Ba5PtSe4 (I4/mmm); r2SCAN+rVV10; electron eff. mass (ab plane) 0.23 m_e
Fe2NiSi (I4/mmm); r2SCAN with spin–orbit coupling; nickel orbital moment m_orb for S ∥ c 0.016 μ_B; orbital moment of Ni for a-axis magnetisation 0.022 μ_B
orthorhombic PuSr2KO5 (Immm); r2SCAN meta-GGA; magnetic moment 0.00 μB per atom
tetragonal Ti5Te4(100) grown on cubic PbTe(110); r2SCAN+rVV10 (remark: this method failed a lab check: work of separation); W_sep 0.300 J/m^2
monoclinic MoBaF7 (P21/c); HSE06 hybrid DFT; calculated energy gap 2.34 eV
hexagonal Al9Ni2Ba (P6/mmm); r2SCAN meta-GGA; Fermi-level DOS projected onto Ba 5d orbitals (per eV per Ba atom) 0.63; Fermi-level DOS projected onto Ni 3d orbitals (per eV per Ni atom) 0.32; Fermi-level DOS projected onto Al 3p orbitals (per eV per Al atom) 0.17
rhombohedral Al7Cu2La3 (R-3m); r2SCAN meta-GGA; C11 146 GPa; C12 39.2 GPa; C13 54.7 GPa; C33 143 GPa; C44 66.3 GPa; C14 -8.4 GPa
rhombohedral RhNi3O6 (R-3); r2SCAN+U; μ_0M 0.34 T; spin polarization ratio at the Fermi level 100 %
CaHgGa2Br8 (R-3); r2SCAN+rVV10 shifted to the HSE06 gap; direct absorption onset at α = 1 μm⁻¹ 3.03 eV; calculated offset of the absorption onset above the band gap 0.15 eV; direct absorption onset at α = 10 μm⁻¹ 4.91 eV; direct optical absorption coefficient α at λ = 589 nm 0.00 per μm; ideal solar cell efficiency η (thickness L = 0.5 μm, direct absorption) 2.7 %
zinc-blende CdS (F-43m); PBE0; calculated energy gap 2.74 eV; vs lab value: band gap 2.5 eV (cubic, direct)
HfTi2N3 (Immm); PBEsol with spin–orbit coupling; phonon energy ħω below which 50% of the resistivity ρ(77 K) arises 22 meV
tetragonal SnNi2Ti2 (P42/mnm); r2SCAN meta-GGA; density of states at the Fermi energy 0.46 per eV per atom
brannerite-type zinc metavanadate, Li_Zn; DD-RSH-CAM; (+3/−1) defect level above the top of the valence band 2.14 eV; (+3/−1) defect level below the bottom of the conduction band 3.07 eV
CaPd4Al6 (P-6m2), neutral Al interstitial, 33-atom cell, from the pure elements; r2SCAN+SOC (remark: doubtful: it includes the strain energy of another functional's geometry); defect formation enthalpy ΔH_f 1.23 eV
LaLu0.5Al0.5O3/PbSnO3 heterostructure, coherently strained to (001)-oriented PbSnO3; a dielectric-dependent hybrid with spin–orbit coupling; valence-band edge of LaLu0.5Al0.5O3 above that of PbSnO3 -0.507 eV; calculated E_g(LaLu0.5Al0.5O3) 6.409 eV; calculated E_g(PbSnO3) 3.003 eV
tetragonal Ag2Pd5Hf (I4/mmm); r2SCAN meta-GGA; atomic volume 15.9 Å3/atom
tetragonal copper magnesium tin sulfide (Cu2MgSnS4) (I-42m); r2SCAN meta-GGA; formation energy -0.73 eV per atom
cubic Ti3AlC(110) contact to trigonal CaMg2Sb2(0001); r2SCAN+rVV10 with HSE06 band edges (remark: this method failed a lab check: a barrier's change between two metals on one substrate); Schottky barrier to the conduction band 0.32 eV; Schottky barrier to the valence band 0.86 eV
rhombohedral VCu3Te3Se (R3m), positive charge carriers (holes); HSE06 with spin–orbit coupling; 600 K Seebeck coefficient when doped to 1e+18 carriers per cubic centimeter 486 μV K⁻¹; 600 K Seebeck coefficient when doped to 1e+19 carriers per cubic centimeter 292 μV K⁻¹; 600 K Seebeck coefficient when doped to 1e+20 carriers per cubic centimeter 137 μV K⁻¹; 600 K Seebeck coefficient when doped to 1e+21 carriers per cubic centimeter 77 μV K⁻¹
Sr2TiNbO6 (P4/mmm); r2SCAN+U; resistivity × MFP, worst axis 22.2 ×10⁻¹⁶ Ω m²; spin polarization of the current 19 %
rhombohedral ScMnSe3 (R-3); r2SCAN meta-GGA (remark: metallic, and in good metals electrons carry most of the heat); B/G 2.71; longitudinal speed of sound 4.46 km s⁻¹; S-wave velocity V_S 2.22 km s⁻¹; average sound speed v_avg 2.49 km s⁻¹; θ_D 262 K; κ_L,min 0.62 W/mK
tetragonal NbAg2LiSe4 (P-42m), neutral Se_Nb, 32-atom cell, from the pure elements; DFT (PBEsol); defect formation enthalpy ΔH_f 5.14 eV
MgTaCo2 (Fm-3m), on the lattice of MgTaRu2; AM05 (remark: doubtful: the run may have ended in a false, metastable or unconverged electronic or spin state); electronic density of states near the Fermi level (within about 0.2 eV) 1.105 states/eV per atom; mean Fermi velocity ⟨v_F⟩ 2.447 10⁵ m/s; maximum local spin moment 0.000 μ_B
crystalline NbTaC2 on amorphous ZrO2 with 4.5 O/nm² between them; r2SCAN meta-GGA (remark: a learned potential made the glass); work function of the separated electrode 5.249 eV
orthorhombic NiZr3O (Cmcm), +1.5% biaxial strain in the (010) plane, other dimensions held; r2SCAN meta-GGA (remark: without LO-TO splitting); highest Γ-point phonon frequency 399 cm^-1
tetragonal In4Pd2Li (P4/mmm); r2SCAN meta-GGA; K_0 87 GPa
monoclinic NaIBr (C2/m); r2SCAN+rVV10; electron density-of-states effective mass 1.9 m_e; conduction-band effective DOS at 300 K 6.3e+19 cm⁻³; CB1–CB2 separation 2.75 eV; hole mass 1.3 m_e; density-of-states mass m_d* for holes 5.6 m_e; effective valence band density of states (300 K) 3.3e+20 cm⁻³
tetragonal Ba2ZrO4(110) grown on tetragonal ZnSnAs2(101), fit 2; r2SCAN+rVV10; W_sep 0.660 J/m^2; minimum distance across the interface d_min 1.94 Å; interfacial dipole -0.767 eV
tetragonal HfO2(001) grown on cubic LiCl(100); r2SCAN+rVV10; W_sep 1.13 J/m^2; minimum distance across the interface d_min 1.89 Å; interfacial dipole 0.87 eV
tetragonal AlSr2O3Cl (P4/nmm); r2SCAN meta-GGA; convex hull distance ΔE_hull 31 meV per atom; cohesive energy 5.57 eV per atom; calculated density 4.47 g/cc
monoclinic Sn3Na4S8 (C2/c); r2SCAN meta-GGA; splitting of the top two valence bands 0.00 eV
triclinic PdSe2S2 (P-1); r2SCAN meta-GGA; calculated energy gap 0.00 eV